| formula | space group | theory | least plasma energy over polarisations [eV] | ratio of the second-greatest to the greatest of the three principal plasma energies | share of sunlight that a flat surface absorbs [%] | transmittance of daylight through a film 10 nm thick [%] | plasmonic quality −ε1/ε2 at 633 nm | reflectance at 633 nm [%] |
|---|---|---|---|---|---|---|---|---|
| GaCu3S4 | P222_1 | r2SCAN meta-GGA | 1.97 | 0.90 | 52 | 91 | 0.00 | 3 |
| SnIn6S8 | Fm-3m | r²SCAN+rVV10 | 5.05 | 1 | 42 | 91 | 0.76 | 39 |